Simulation summary

A (01-15) slab of BaNi2V2O8 (space group R-3, no. 148) (top layer O, then 2 O, from the bulk band edges) was studied in r²SCAN+U, where its CBM depth below vacuum equals 4.20 eV.

A (010) slab of Cd2SiO4 (space group Fddd, no. 70) (top layer 2 O, then Cd, from the bulk band edges) was studied in HSE06, where its CBM depth below vacuum equals 5.16 eV.

Within HSE06, a (110) slab of EuAl3(BO3)4 (space group C2, no. 5) (top layer O, then O, B and EuO, from the bulk band edges) is found to have a CBM depth below vacuum of 4.96 eV.

Within HSE06, a (01-12) slab of rhombohedral GaF3 (top layer a half-occupied layer of F, then F and Ga, from the bulk band edges) is found to have a CBM depth below vacuum of 5.57 eV.

A 2D sheet of TlAu3O6 (space group C2/m, no. 12) (2 monolayers) was studied in MS-B86bl, where its CBM depth below vacuum equals 4.70 eV.

A (105) slab of Cu2MgSiS4 (space group I-42m, no. 121) (top layer S, then Cu, Si, S and S, from the bulk band edges) was studied in r²SCAN, where its CBM depth below vacuum equals 3.18 eV.

Within r²SCAN+rVV10, the (110) surface of Zn(BF4)2 (space group C2/c) (ending in F over B, from the bulk band edges) is found to have a CBM depth below vacuum of 3.65 eV.

Within r²SCAN, a (100) slab of MgCuP (space group Pnma, no. 62) (top layer Mg, then Cu, from the bulk band edges) is found to have a CBM depth below vacuum of 2.46 eV.